Ni$_{6}$Sc$_{2}$Si (C2/m, No. 12) by r²SCAN+rVV10 => cell volume (Z = 2) 229.1 Å³, volume per atom 12.73 Å³
rutile-type silicon(IV) oxide by SevenNet-l3i5+D3(BJ) (machine-learned potential) => unit cell volume (6 atoms) 47.42 Å³, volume per atom 7.903 Å³
Ba3Nb6Si4O26 (P-62m) by DFT-r2SCAN => volume of the unit cell (39 atoms) 547.2 Å³
YSc5Ga6 (Immm) by DFT-r2SCAN => conventional cell volume (Z = 2) 463.0 Å³
VCoNi2Si5 (Imm2) by SevenNet-l3i5 (machine-learned potential) => unit cell volume (Z = 2) 237.4 Å³
Ge$_{4}$Ru$_{4}$Sr$_{3}$ (I$\bar{4}$3m, No. 217) by DFT-r2SCAN => cell volume 457.4 Å³, number of atoms in the cell 22
O$_{7}$SiV$_{2}$ (C2, No. 5) by DFT-PBE => volume of the conventional unit cell (Z = 4) 1136 Å³
C$_{2}$CaRu$_{2}$ (Fddd, No. 70) by DFT-HSE06 => unit cell volume (Z = 8) 530.3 Å³
KO$_{2}$Ta (P6$_{3}$/mmc, No. 194) by DFT-PBEsol => cell volume V 98.82 Å³, number of formula units Z 2, volume per atom 12.35 Å³
Ag$_{7}$Cu (P4/mmm, No. 123) by GFN1-xTB (tight binding) => conventional cell volume (8 atoms) 146.0 Å³
In$_{2}$SSb$_{2}$SeTe$_{4}$ (Cm, No. 8) by DFT (LDA) => unit cell volume (20 atoms) 567.7 Å³
AsB$_{2}$N (P$\bar{6}$m2, No. 187) by DFT (LDA) => unit cell volume 51.16 Å³, number of formula units Z 1
Hf4PdAg (Cmmm) by MACE-MPA-0 (machine-learned potential) => conventional cell volume 239.7 Å³, number of formula units Z 2, volume per atom 19.98 Å³
rock-salt SnTe (Fm-3m) by SevenNet-l3i5 (machine-learned potential) => unit cell volume 263.7 Å³, number of atoms in the cell 8, volume per atom 32.96 Å³
Ag$_{2}$RbS$_{4}$Sb (P3$_{2}$21, No. 154) by DFT-r2SCAN => unit cell volume (Z = 3) 645.4 Å³
Al$_{5}$As$_{3}$Se$_{3}$ (Pmm2, No. 25) by DFT-PBEsol => unit cell volume 262.9 Å³, number of atoms in the cell 11
AlPSi (Cm, No. 8) by DFT-PBEsol => unit cell volume 245.1 Å³, number of atoms in the cell 12
Heusler AlCu$_{2}$Zr (Fm$\bar{3}$m, No. 225) by DFT-PBEsol => unit cell volume 235.5 Å³, number of atoms in the cell 16
Li$_{3}$Tl$_{2}$ (I4/mmm, No. 139) by DFT-r2SCAN => conventional cell volume 196.1 Å³, number of formula units Z 2, volume per atom 19.61 Å³
Al$_{2}$B$_{2}$NP$_{3}$ (C2, No. 5) by MS1 => volume of the unit cell (16 atoms) 213.3 Å³, volume per atom 13.33 Å³
wurtzite GaN (P63mc) by DFT-PBE => unit-cell volume (Z = 2) 47.00 Å³, volume per atom 11.75 Å³
Au2MgSiO4 (C2/m) by MACE-MPA-0+D3(BJ) (machine-learned potential) => unit cell volume (16 atoms) 180.8 Å³, volume per atom 11.30 Å³
GaSbTi (Fdd2, No. 43) by DFT-PBEsol => unit cell volume (24 atoms) 430.6 Å³, volume per atom 17.94 Å³
alpha-sodium aluminum dioxide (R$\bar{3}$m, No. 166) by DFT-r2SCAN => cell volume (hexagonal axes) 112.2 Å³, number of formula units Z 3, volume per atom 9.352 Å³